First-principles data

r2SCAN+rVV10 gives C13H15CdI2N5 (space group P-1) a Cd 4d orbital occupancy per atom of 10, a mean energy of the filled cadmium 4d states measured from the valence band edge of -7.35 eV, a C 2p orbital occupancy per atom of 2.8, a mean energy of the filled carbon 2p states measured from the valence band edge of -5.21 eV, a N 2p orbital occupancy per atom of 3.2 and a mean energy of the filled nitrogen 2p states measured from the valence band edge of -5.31 eV.
r2SCAN+rVV10 predicts that CaBi2 (space group Cmcm) has an unscreened free-carrier plasma energy ħω_p of 5.05 eV, a minimum principal-axis bare plasma energy ħω_p,min of 1.81 eV, a plasmonic figure of merit −ε′/ε″ at 633 nm of 0.29, a solar-weighted absorptance of an optically thick sample of 35 %, a visible transmittance T_vis at a film thickness of 10 nm of 26 % and an interband ε2 averaged over 800–2500 nm of 32.